{"formula": "InSe₃Y", "sg": "P3m1", "xc": "r²SCAN+rVV10", "remark": "without LO-TO splitting", "highest-frequency Γ mode without LO–TO splitting [cm-1]": 249}
{"formula": "PPtS", "sg": "Pbcn", "xc": "r²SCAN+rVV10", "remark": "has imaginary modes; without LO-TO splitting", "highest-frequency Γ mode without LO–TO splitting [cm-1]": 510}
{"formula": "BaFGaSi", "sg": "P4/nmm", "xc": "PET-MAD-S 1.6 (machine-learned potential)", "remark": "without LO-TO splitting", "highest-frequency Γ mode without LO–TO splitting [cm-1]": 315}
{"formula": "Ti2V3", "sg": "Fmmm", "xc": "DFT (r2SCAN)", "remark": "without LO-TO splitting", "highest-frequency Γ mode without LO–TO splitting [cm-1]": 251}